compound, symmetry, system, method, ΔE relative to the Cm ordered structure (67% unlike pairs) [meV per atom]
MgCu2SiSSe3, "Cm, No. 8", "50% unlike-species pairs, Cm ordering", r²SCAN+D4, 20.32